DFT results

- Heusler AlPd₂Zr in Fm-3m: PBEsol+DMFT electronic heat capacity coefficient γ 6.256 mJ/(mol K²)
- BaCoIn3 in Pm-3m: PBEsol+DMFT electronic heat capacity coefficient γ 6.580 mJ/(mol K²)
- monoclinic CaCuSe₂O₆ in C2/c: r2SCAN isochoric heat capacity (50 K) 39 J/(mol K), isochoric heat capacity (100 K) 94 J/(mol K), isochoric heat capacity (200 K) 157 J/(mol K), isochoric heat capacity (298 K) 192 J/(mol K), isochoric heat capacity (600 K) 230 J/(mol K), isochoric heat capacity (1000 K) 242 J/(mol K)
- CoPdNi2 in P-6m2, (11-20) surface, 3.8 Å film: PBEsol+DMFT electronic heat capacity coefficient γ 141.92 mJ/(mol K²)
- orthorhombic BiGa₅ in Cmmm: r2SCAN energy above hull 195 meV/atom, cohesive energy 2.56 eV/atom, states at Fermi level 0.38 per eV per atom, unenhanced Sommerfeld coefficient 5.34 mJ/(mol K²), density 7.34 g/cm³, formation energy with spin-orbit coupling 0.196 eV/atom
- triclinic Y₂SrSi₃O₁₀ in P-1: r2SCAN isochoric heat capacity (50 K) 40 J/(mol K), isochoric heat capacity (100 K) 112 J/(mol K), isochoric heat capacity (200 K) 214 J/(mol K), isochoric heat capacity (298 K) 274 J/(mol K), isochoric heat capacity (600 K) 352 J/(mol K), isochoric heat capacity (1000 K) 381 J/(mol K)
- Ba2ScHfSe6 in Fm-3m: r2SCAN+rVV10 energy above hull 106 meV/atom, cohesive energy 5.02 eV/atom, states at Fermi level 0.36 per eV per atom, unenhanced Sommerfeld coefficient 8.4 mJ/(mol K²), density 5.74 g/cm³, formation energy with spin-orbit coupling -1.864 eV/atom
- Ru2VGa in P4/mmm: r2SCAN energy above hull 65 meV/atom, cohesive energy 5.51 eV/atom, states at Fermi level 0.47 per eV per atom, unenhanced Sommerfeld coefficient 4.40 mJ/(mol K²), density 10.02 g/cm³
- monoclinic Mn₅MgSe₆ in C2/m: r2SCAN isochoric heat capacity (50 K) 113 J/(mol K), isochoric heat capacity (100 K) 221 J/(mol K), isochoric heat capacity (200 K) 276 J/(mol K), isochoric heat capacity (298 K) 288 J/(mol K), isochoric heat capacity (600 K) 296 J/(mol K), isochoric heat capacity (1000 K) 299 J/(mol K)
- Zr2RuCo in R-3m: PBEsol+DMFT (remark: not the ground state) electronic heat capacity coefficient γ 17.952 mJ/(mol K²)
- tetragonal Mn₅Si₂ in P4₁2₁2: r2SCAN energy above hull 74 meV/atom, cohesive energy 3.88 eV/atom, states at Fermi level 0.62 per eV per atom, unenhanced Sommerfeld coefficient 10.29 mJ/(mol K²), density 6.14 g/cm³; vs measured: density = 6.353 g/cm³ (low-temperature, Mn5Si2 type)
- amorphous CoTa (atomic ratio Co:Ta = 50:50): r2SCAN (remark: a learned potential made the glass) vibrational entropy at 300 K 4.20 k_B per atom, zero-point energy 29.6 meV/atom